Simulation summary

Task: estimate the PET-MAD-S 1.6 (machine-learned potential) result for tetragonal Mg2TeH2 (No. 139).
Answer: volume of the unit cell 147.6 Å³, number of atoms in the cell 10 and volume per atom 14.76 Å³

Q: What does r2SCAN+rVV10 give for triclinic Pb4La2O7 (No. 2)?
A: The conventional cell volume is 504.9 Å³ and the number of atoms in the cell is 26.

Task: estimate the DFT-r2SCAN result for rhombohedral Rb2ZrW3O12 (No. 166).
Answer: volume of the unit cell (hexagonal axes, 54 atoms) 846.7 Å³

Q: What does DFT-r2SCAN give for orthorhombic TiNbAl4 (No. 38)?
A: The unit cell volume (12 atoms) is 190.3 Å³.

Q: What does DFT-r2SCAN give for triclinic HfFeCu2 (No. 2)?
A: The unit cell volume (24 atoms) is 328.6 Å³.

Q: What does r2SCAN+rVV10 give for tetragonal Ho2CdSb4 (No. 115)?
A: The conventional cell volume is 191.7 Å³ and the number of atoms in the cell is 7.

Q: What does SevenNet-0 (machine-learned potential) give for tetragonal V2Mo (No. 139)?
A: The unit-cell volume is 85.06 Å³, the number of formula units Z is 2 and the volume per atom is 14.18 Å³.

Q: What does MACE-MPA-0 (machine-learned potential) give for rhombohedral Cd3Zn2O5 (No. 166)?
A: The unit cell volume (hexagonal axes) is 364.8 Å³, the number of formula units Z is 3 and the volume per atom is 12.16 Å³.